DFT results

Ta4Nb (space group I4/m) by DFT (r2SCAN) → density of states within about 0.2 eV of the Fermi level 1.297 states/eV per atom
(001) Sc5TiIn6 surface (space group Immm), 19.9 Å thin film by SOGGA → density of states within about 0.2 eV of the Fermi level 0.859 states/eV per atom, spin polarisation near the Fermi level 9.22 %, largest spin moment on one atom 1.030 μB
(110) VCr surface (space group Imma), 9.4 Å thin film by vdW-DF-cx → density of states within about 0.2 eV of the Fermi level 1.057 states/eV per atom
WPtRu (space group P4/nmm), lattice parameters set to WPtCu values by HISS+SOC → density of states within about 0.2 eV of the Fermi level 0.505 states/eV per atom
TiV2CrC4 (space group R3m), biaxially strained by -0.75% in the (0001) plane by DFT (r2SCAN) → density of states within about 0.2 eV of the Fermi level 0.461 states/eV per atom, energy relative to the unstrained cell 2.074 meV/atom, mean in-plane stress, positive in tension -5.050 GPa
TiNbMo3Al3 (space group Pmm2), shear strain of +1.5% between the [100] and [001] directions by DFT (PBEsol) → density of states within about 0.2 eV of the Fermi level 0.670 states/eV per atom, energy relative to the unstrained cell 1.414 meV/atom, shear stress 1.944 GPa
La2AgSi (space group Pmmm) by hybrid DFT (HSE06) → density of states within about 0.2 eV of the Fermi level 0.527 states/eV per atom, mean Fermi velocity 4.507 10⁵ m/s, shear modulus (Hill average) 21.08 GPa, Young's modulus (Hill average) 56.21 GPa, Poisson's ratio (Hill average) 0.333, longitudinal speed of sound in a polycrystal 3.612 km/s
Ti3RePd2 (space group P4/mmm), lattice parameters set to Ti3ReNi2 values by hybrid DFT (HSE06) → density of states within about 0.2 eV of the Fermi level 0.651 states/eV per atom